Simulation summary

formula  space group  method  remark  result
layered perovskite Sr2RuO4  I4/mmm  revTPSS  in its own antiferromagnetic order  total spin moment 0.00 μB per formula unit
cubic Lu₂Ni₂O₇  Fd3̄m  DFT (r2SCAN)  -  total magnetic moment 0.00 μB per formula unit
rhombohedral Ce₂SeF₄  R3̄m  DFT-PBEsol  other calculations of this phase find no net moment  total magnetic moment per formula unit 2.00 μB
triclinic BeBCN₃  P1  DFT (r2SCAN)  -  net magnetisation 0.00 μB per formula unit
florenskyite (TiFeP)  -  DFT-PBEsol  -  net magnetisation 0.00 μB per formula unit
tetragonal MnRhSn  P4/nmm  DFT (r2SCAN)  -  magnetic moment 4.3 μB per formula unit
tetragonal Cs₂MoOI₅  I4mm  PBEsol+U  not the ground state  total magnetic moment 1.00 μB/formula unit
rhombohedral ScCo₂TaO₆  R3  HSE12s  doubtful: the cells may be in different spin or electronic states, so their differences needn't come from the stated change; another spin order may be lower  magnetic moment per formula unit 2.0 μB
orthorhombic PdS2  Pbca  r²SCAN+rVV10  -  magnetic moment 0.00 μB per formula unit
trigonal YSnSbO₆  P312  DFT (r2SCAN)  -  M_tot per f.u. 0.00 μ_B
ErFe2Si2  I4/mmm  DFT (r2SCAN)  4f moments left out  magnetic moment 4.99 μB/formula unit
Ca3Al3NbSi2O14  P321  hybrid DFT (HSE06)  -  net magnetisation 0.00 μB per formula unit
orthorhombic HfZrVN₃  Imm2  hybrid DFT (HSE06)  another spin order may be lower  magnetic moment 2.21 μB/formula unit
TlNO2  Amm2  r²SCAN+rVV10  -  total magnetic moment per formula unit 0.00 μB
trigonal Ti₃MoAl₂  P3̄m1  DFT (r2SCAN)  -  net magnetisation 0.00 μB per formula unit
BaGeAs2O6  P-3m1  hybrid DFT (HSE06)  -  total spin moment per formula unit 0.00 μB
tetragonal Mn₂Fe₃Pd₃  P4̄m2  DFT (r2SCAN)  -  magnetic moment 18.37 μB/formula unit
orthorhombic PdAl₂S₄  Fddd  DFT (r2SCAN)  -  net magnetic moment 0.00 μB/formula unit
tetragonal TlScOF₂  P4/mmm  DFT (r2SCAN)  -  total spin moment 0.00 μB per formula unit
hexagonal FeNiAs  P6̄2m  r²SCAN+rVV10  not the ground state  total magnetic moment 2.82 μB/formula unit
orthorhombic Zn₃AlPS₃  Amm2  DFT (r2SCAN)  -  net magnetic moment 0.00 μB/formula unit
trigonal BaSrGe₄  P3̄m1  DFT (r2SCAN)  -  total magnetic moment 0.00 μB per formula unit
orthorhombic AgMnTe₂  Pna2₁  DFT (r2SCAN)  -  net magnetic moment 4.0 μB per formula unit
CaVRu2  P4/mmm  DFT (r2SCAN)  -  magnetic moment per formula unit 0.00 μB